Simulation summary

Task: estimate the r2SCAN result for 413 MAX phase AlN₃Ti₄.
Answer: ħω_p 1.70 eV, rms band velocity at the Fermi level 2.99 ×10⁵ m/s, product of resistivity and mean free path 53.9 ×10⁻¹⁶ Ω m², minimum plasma frequency 1.66 eV, ωp,max 1.78 eV and resistivity × MFP along the best axis 51.0 ×10⁻¹⁶ Ω m²

Q: What does r2SCAN give for As₄Ca₂TiZr (P2/m, monoclinic)?
A: The ħω_p is 2.17 eV, the rms band velocity at the Fermi level is 4.98 ×10⁵ m/s, the product of resistivity and mean free path is 54.0 ×10⁻¹⁶ Ω m², the minimum plasma frequency is 1.87 eV, the ωp,max is 2.39 eV and the resistivity × MFP along the best axis is 45.5 ×10⁻¹⁶ Ω m².

Task: estimate the r2SCAN result for Ga₂Mg₃Zn (Ibam, orthorhombic).
Answer: ħω_p 5.95 eV, rms band velocity at the Fermi level 9.42 ×10⁵ m/s, product of resistivity and mean free path 14.2 ×10⁻¹⁶ Ω m², minimum plasma frequency 4.40 eV, ωp,max 6.77 eV and resistivity × MFP along the best axis 11.6 ×10⁻¹⁶ Ω m²

Q: What does r2SCAN give for Ga₁₂PdSm₂ (P4/nbm, tetragonal)?
A: The ħω_p is 3.68 eV, the rms band velocity at the Fermi level is 6.77 ×10⁵ m/s, the product of resistivity and mean free path is 28.0 ×10⁻¹⁶ Ω m², the minimum plasma frequency is 2.48 eV, the ωp,max is 4.16 eV and the resistivity × MFP along the best axis is 23.0 ×10⁻¹⁶ Ω m².

Task: estimate the r2SCAN result for MgAu3 (I4/mmm).
Answer: ħω_p 6.64 eV, rms band velocity at the Fermi level 11.4 ×10⁵ m/s, product of resistivity and mean free path 13.2 ×10⁻¹⁶ Ω m², minimum plasma frequency 5.58 eV, ωp,max 7.12 eV and resistivity × MFP along the best axis 11.7 ×10⁻¹⁶ Ω m²

Q: What does r2SCAN give for Pd14PtZn (P4/mmm)?
A: The ħω_p is 4.97 eV, the rms band velocity at the Fermi level is 3.41 ×10⁵ m/s, the product of resistivity and mean free path is 8.66 ×10⁻¹⁶ Ω m², the minimum plasma frequency is 4.60 eV, the ωp,max is 5.14 eV and the resistivity × MFP along the best axis is 8.23 ×10⁻¹⁶ Ω m².

Task: estimate the r2SCAN result for Ga₄Ir₂RuSr (R3̄m, rhombohedral).
Answer: ħω_p 3.67 eV, rms band velocity at the Fermi level 4.94 ×10⁵ m/s, product of resistivity and mean free path 21.7 ×10⁻¹⁶ Ω m², minimum plasma frequency 1.31 eV, ωp,max 4.40 eV and resistivity × MFP along the best axis 16.1 ×10⁻¹⁶ Ω m²

Task: estimate the r²SCAN+rVV10 result for CaCuMnTe₃ (P2₁/m, monoclinic).
Answer: ħω_p 2.30 eV, rms band velocity at the Fermi level 3.71 ×10⁵ m/s, product of resistivity and mean free path 38.2 ×10⁻¹⁶ Ω m², minimum plasma frequency 1.08 eV, ωp,max 2.88 eV and resistivity × MFP along the best axis 28.6 ×10⁻¹⁶ Ω m²

Task: estimate the r2SCAN result for Ba₂InZn₂ (C2/m, monoclinic).
Answer: ħω_p 2.30 eV, rms band velocity at the Fermi level 2.97 ×10⁵ m/s, product of resistivity and mean free path 30.2 ×10⁻¹⁶ Ω m², minimum plasma frequency 2.14 eV, ωp,max 2.40 eV and resistivity × MFP along the best axis 27.3 ×10⁻¹⁶ Ω m²

Q: What does r2SCAN give for CTaZr (C2/m, monoclinic)?
A: The ħω_p is 3.33 eV, the rms band velocity at the Fermi level is 3.32 ×10⁵ m/s, the product of resistivity and mean free path is 16.6 ×10⁻¹⁶ Ω m², the minimum plasma frequency is 2.97 eV, the ωp,max is 3.66 eV and the resistivity × MFP along the best axis is 13.8 ×10⁻¹⁶ Ω m².

Task: estimate the r2SCAN result for IrPtRhZr (Pmmm, orthorhombic).
Answer: ħω_p 5.62 eV, rms band velocity at the Fermi level 6.16 ×10⁵ m/s, product of resistivity and mean free path 9.99 ×10⁻¹⁶ Ω m², minimum plasma frequency 5.40 eV, ωp,max 5.86 eV and resistivity × MFP along the best axis 9.25 ×10⁻¹⁶ Ω m²

Q: What does r2SCAN give for CGaNZr₃ (P3̄m1, trigonal)?
A: The ħω_p is 2.96 eV, the rms band velocity at the Fermi level is 3.78 ×10⁵ m/s, the product of resistivity and mean free path is 22.8 ×10⁻¹⁶ Ω m², the minimum plasma frequency is 1.86 eV, the ωp,max is 3.37 eV and the resistivity × MFP along the best axis is 17.7 ×10⁻¹⁶ Ω m².

Q: What does r2SCAN give for Au₂BaGa₂Sn (P3̄m1, trigonal)?
A: The ħω_p is 5.33 eV, the rms band velocity at the Fermi level is 8.32 ×10⁵ m/s, the product of resistivity and mean free path is 15.4 ×10⁻¹⁶ Ω m², the minimum plasma frequency is 2.78 eV, the ωp,max is 6.22 eV and the resistivity × MFP along the best axis is 11.7 ×10⁻¹⁶ Ω m².

Task: estimate the r2SCAN result for Al₅Rh₃ (Cmmm, orthorhombic).
Answer: ħω_p 4.66 eV, rms band velocity at the Fermi level 5.76 ×10⁵ m/s, product of resistivity and mean free path 14.4 ×10⁻¹⁶ Ω m², minimum plasma frequency 3.95 eV, ωp,max 5.38 eV and resistivity × MFP along the best axis 11.2 ×10⁻¹⁶ Ω m²

Task: estimate the r2SCAN result for La₂Ni₄RhSi₃ (P4̄m2, tetragonal).
Answer: ħω_p 3.79 eV, rms band velocity at the Fermi level 3.35 ×10⁵ m/s, product of resistivity and mean free path 12.3 ×10⁻¹⁶ Ω m², minimum plasma frequency 2.13 eV, ωp,max 4.39 eV and resistivity × MFP along the best axis 9.29 ×10⁻¹⁶ Ω m²

Task: estimate the r2SCAN result for CaGe₂Ru₂ (Fddd, orthorhombic).
Answer: ħω_p 1.50 eV, rms band velocity at the Fermi level 2.85 ×10⁵ m/s, product of resistivity and mean free path 70.5 ×10⁻¹⁶ Ω m², minimum plasma frequency 1.06 eV, ωp,max 2.00 eV and resistivity × MFP along the best axis 41.3 ×10⁻¹⁶ Ω m²

Task: estimate the r2SCAN result for SrIrAgGe (P4/nmm).
Answer: ħω_p 4.19 eV, rms band velocity at the Fermi level 5.90 ×10⁵ m/s, product of resistivity and mean free path 19.1 ×10⁻¹⁶ Ω m², minimum plasma frequency 3.03 eV, ωp,max 4.67 eV and resistivity × MFP along the best axis 16.6 ×10⁻¹⁶ Ω m²

Task: estimate the r2SCAN result for Al₁₃Mn₄Si₄ (F4̄3m, cubic).
Answer: ħω_p 1.76 eV, rms band velocity at the Fermi level 2.78 ×10⁵ m/s, product of resistivity and mean free path 51.3 ×10⁻¹⁶ Ω m² and transport spin polarisation -11 %

Q: What does r2SCAN give for HfPd₃Zr (C2/m, monoclinic)?
A: The ħω_p is 3.55 eV, the rms band velocity at the Fermi level is 3.72 ×10⁵ m/s, the product of resistivity and mean free path is 16.2 ×10⁻¹⁶ Ω m², the minimum plasma frequency is 2.75 eV, the ωp,max is 3.95 eV and the resistivity × MFP along the best axis is 12.3 ×10⁻¹⁶ Ω m².

Task: estimate the r2SCAN result for GaIrRhZr (I4̄m2, tetragonal).
Answer: ħω_p 5.12 eV, rms band velocity at the Fermi level 8.22 ×10⁵ m/s, product of resistivity and mean free path 15.6 ×10⁻¹⁶ Ω m², minimum plasma frequency 2.07 eV, ωp,max 8.37 eV and resistivity × MFP along the best axis 5.90 ×10⁻¹⁶ Ω m²

Q: What does r2SCAN give for AuSi₃SrY (Fmmm, orthorhombic)?
A: The ħω_p is 3.22 eV, the rms band velocity at the Fermi level is 4.56 ×10⁵ m/s, the product of resistivity and mean free path is 23.0 ×10⁻¹⁶ Ω m², the minimum plasma frequency is 2.78 eV, the ωp,max is 3.78 eV and the resistivity × MFP along the best axis is 16.7 ×10⁻¹⁶ Ω m².

Task: estimate the r2SCAN result for CuIrRh₆ (C2/m, monoclinic).
Answer: ħω_p 4.52 eV, rms band velocity at the Fermi level 3.24 ×10⁵ m/s, product of resistivity and mean free path 8.57 ×10⁻¹⁶ Ω m², minimum plasma frequency 4.43 eV, ωp,max 4.69 eV and resistivity × MFP along the best axis 8.21 ×10⁻¹⁶ Ω m²

Task: estimate the r2SCAN result for Al₂Ni₄ScTa (P4/mmm, tetragonal).
Answer: ħω_p 4.13 eV, rms band velocity at the Fermi level 3.75 ×10⁵ m/s, product of resistivity and mean free path 11.3 ×10⁻¹⁶ Ω m², minimum plasma frequency 4.12 eV, ωp,max 4.14 eV and resistivity × MFP along the best axis 11.2 ×10⁻¹⁶ Ω m²

Q: What does r2SCAN give for CoPY (P6₃/mmc, hexagonal)?
A: The ħω_p is 3.85 eV, the rms band velocity at the Fermi level is 4.57 ×10⁵ m/s, the product of resistivity and mean free path is 16.5 ×10⁻¹⁶ Ω m², the minimum plasma frequency is 1.65 eV, the ωp,max is 4.57 eV and the resistivity × MFP along the best axis is 12.2 ×10⁻¹⁶ Ω m².